DFT results

BeZnGe2N4 (I-4) | DFT (PBEsol) | bulk elastic modulus: 191 GPa
Ca3Ga (#123) | HSE06 hybrid DFT | bulk elastic modulus: 24 GPa
NiCu2Al3 (#164) | PET-OMat-S (machine-learned potential) | bulk elastic modulus: 133 GPa
ZnTe2 (#205) | r²SCAN+rVV10 | bulk elastic modulus: 53 GPa
Hf4CoCu3 (#25) | PET-OMat-S (machine-learned potential) | bulk elastic modulus: 131 GPa
Sc2ZrGa (#25) | DFT (PBEsol) | bulk elastic modulus: 78 GPa
wurtzite magnesium sulphide | r²SCAN+rVV10 | bulk elastic modulus: 61 GPa; vs experiment: MgS (Fm-3m): bulk modulus 78.9 GPa
Ca4SbSe2Cl (#139) | DFT (PBEsol) | bulk elastic modulus: 43 GPa
CsNi2CoO6 (#162) | r²SCAN+U+rVV10 | bulk elastic modulus: 77 GPa
KAg2PSeS3 (#8) | r2SCAN meta-GGA | bulk elastic modulus: 39 GPa
Ni5SiAs (#123) | r2SCAN meta-GGA | bulk elastic modulus: 201 GPa
YThN2 (#123) | r2SCAN meta-GGA | bulk elastic modulus: 178 GPa
La2Rh (#166) | PET-MAD-S 1.6 (machine-learned potential) | bulk elastic modulus: 38 GPa
CsCuO (#139) | HSE06 hybrid DFT | bulk elastic modulus: 25 GPa
MnRuZn2 (I4/mmm) | r2SCAN meta-GGA | bulk elastic modulus: 148 GPa
Sr2PtN2 (I4/mmm) | r²SCAN+rVV10 | bulk elastic modulus: 81 GPa
La5TeS4 (#71) | r²SCAN+rVV10 | bulk elastic modulus: 80 GPa
Tl3InO6 (Ia-3) | r2SCAN meta-GGA | bulk elastic modulus: 137 GPa
Ca2InSi (#11) | r2SCAN meta-GGA | bulk elastic modulus: 44 GPa
Ni5Zn4 (I4/mmm) | r2SCAN meta-GGA | bulk elastic modulus: 161 GPa
kingite (Al3(PO4)2F3·7H2O) | r²SCAN+rVV10 | bulk elastic modulus: 58 GPa
HfPdH (#129) | r2SCAN meta-GGA | bulk elastic modulus: 164 GPa
Sr2GdO4 (Pbam) | DFT (PBEsol) | bulk elastic modulus: 99 GPa
OsBr2F2 (Cmmm) | r²SCAN+rVV10 | bulk elastic modulus: 25 GPa